First-principles data

FeMoTe2 [P3m1] by r2SCAN meta-GGA (remark: With all its spins parallel, the crystal lies 33 meV per spin above this order in r2SCAN+rVV10, which is far less than in the model. So its spins don't follow the model, and none of these values can be relied on) => ⟨μ_spin(Fe)⟩ within atomic spheres 1.40 μ_B
Ba6AlSb2 [P-62m] by r2SCAN meta-GGA => ⟨μ_spin(Al)⟩ within atomic spheres 0.09 μ_B